Computed values

CaNb2S6 [C2/m] / MACE-MPA-0 (machine-learned potential) / unit-cell volume: 443.1 Å³ / number of formula units Z: 2
Co₂CaGe₂ [#69] / MACE-MPA-0 (machine-learned potential) / volume of the unit cell: 326.9 Å³ / number of atoms in the cell: 20 / volume per atom: 16.35 Å³
ytterbium dihydride [#62] / rSCAN / volume of the unit cell: 130.9 Å³ / number of atoms in the cell: 12 / volume per atom: 10.91 Å³
4H-silicon carbide / LDA / volume of the unit cell (Z = 4): 81.04 Å³
K3Be2(N3)N2 [Aea2] / r2SCAN / unit-cell volume (Z = 4): 586.0 Å³
Ga₂Rh₂Ge [#164] / r2SCAN+D3(BJ)-ATM / unit-cell volume (Z = 1): 76.80 Å³
matlockite PbFCl / r2SCAN / unit cell volume: 122.3 Å³ / number of atoms in the cell: 6
Ag2InF5 [Immm] / PBEsol / volume of the conventional unit cell: 234.9 Å³ / number of atoms in the cell: 16
PaOAt2 [R3m] / r2SCAN+rVV10 / unit cell volume (hexagonal axes, 12 atoms): 341.5 Å³
Mn₂Y₂O₅ [#12] / r2SCAN+U / unit-cell volume (18 atoms): 246.2 Å³ / volume per atom: 13.68 Å³
L10 PdCo / PBE / unit cell volume (2 atoms): 26.70 Å³
alpha-gallium phosphate [#152] / PBE / unit cell volume: 244.7 Å³ / number of atoms in the cell: 18 / volume per atom: 13.59 Å³